[r2SCAN] (210)-oriented B20 nickel monosilicide surface, spin-unpolarized: work function = 4.83 eV; vs expt.: NiSi (Pnma): work function 4.7 eV
[r2SCAN] Fe6GaSi in P4/mmm, (100) surface, ending in Fe3Si over Fe3Ga: work function = 4.69 eV
[r²SCAN+rVV10] Sr7Bi3O2 in I4/mmm, (101) surface, ending in Sr over Bi: work function = 2.56 eV
[r2SCAN] (121)-oriented LaCoB4 surface in Pbam: work function = 3.30 eV
[r2SCAN] TaNb4Fe4P4 in I4/m, (121) surface: work function = 4.20 eV
[PBEsol] YGe in I41/amd, (001) surface, 10.6 Å film: work function = 2.63 eV
[r2SCAN] (11-26)-oriented W3N surface in R-3c: work function = 4.23 eV
[r²SCAN+rVV10] (10-10)-oriented La5Sb3 surface in P63/mcm, terminated by Sb over La: work function = 3.47 eV
[PBEsol] (113)-oriented TiCuSiAs surface in P4/nmm: work function = 4.58 eV
[HSE06] (110)-oriented TiPdZnAl surface in F-43m, 10.9 Å thick film: work function = 4.42 eV
[rev-vdW-DF2] Fe5CoNi4, (110)-oriented film, thickness ≈ 8 Å, indexed as {310} in the underlying tetragonal cell: work function = 4.49 eV
[r2SCAN] (001)-oriented ScNiSi3 surface in Cmmm, terminated by ScSi over NiSi2: work function = 3.91 eV
[r2SCAN] (10-11)-oriented hexagonal pentatitanium trisilicide surface: work function = 3.55 eV; vs expt.: Ti5Si3 (P63/mcm): work function 3.71 eV
[r2SCAN] MgWRu2 in Fm-3m, (110) surface, ending in MgWRu2 over MgWRu2: work function = 4.48 eV
[r2SCAN] (211)-oriented type-I clathrate Ba4Si23 surface, terminated by a half-occupied layer of Si over Si and Ba2Si3: work function = 3.00 eV
[r²SCAN+rVV10] (100)-oriented KPb4S5 surface in I4/m: work function = 4.61 eV
[r²SCAN+D3(BJ)-ATM] (110)-oriented Sc3RhGa2 surface in P4/mmm, 9.3 Å thick film: work function = 3.91 eV
[r2SCAN] (001)-oriented Ru6ZnSi5 surface in Immm, terminated by Ru2ZnSi over Ru2Si2: work function = 4.77 eV
[r2SCAN] (110)-oriented ScNi4Sn surface in F-43m, terminated by ScNi2Sn over 2 Ni: work function = 3.97 eV
[PBEsol] (010)-oriented ZrCoSi surface in Pnma, 3.8 Å thick film: work function = 4.19 eV
[r2SCAN] NiNb3Se6 in P6322, (0001) surface, ending in 3 Se over 3 Nb: work function = 5.65 eV
[r2SCAN] Ti2Ge3Si in Pmma, (010) surface, ending in TiGeSi over TiGe2: work function = 4.42 eV
[r2SCAN] (11-1)-oriented Pd2PbBi surface in Cm, terminated by Bi over Pd: work function = 4.25 eV
[r2SCAN] (331)-oriented fcc copper surface: work function = 4.45 eV; vs expt.: Cu (Fm-3m): work function 4.48 eV (clean surface)
[r2SCAN] (201)-oriented L10 CuAu surface: work function = 4.83 eV
[r2SCAN] (001)-oriented LaMnNiGe2 surface in I-4m2, terminated by Ge over MnNi: work function = 4.77 eV
[r²SCAN+rVV10] (01-12)-oriented Ag3SnTe3 surface in R-3: work function = 5.07 eV
[r2SCAN] (111)-oriented Heusler Ni2TaGa surface, terminated by Ga over Ni: work function = 4.62 eV
[r2SCAN] (210)-oriented ZrNbP surface in Pnma, terminated by P over Zr: work function = 3.89 eV
[r2SCAN] BaIr2B2 in I4/mmm, (101) surface, 3.7 Å film: work function = 4.29 eV
[r2SCAN] (010)-oriented La3CS2 surface in Fddd, terminated by La over LaCS2: work function = 2.19 eV
[r2SCAN] Ba5Al5Sn in P-6m2, (10-10) surface, ending in half a plane of Ba over Al: work function = 2.21 eV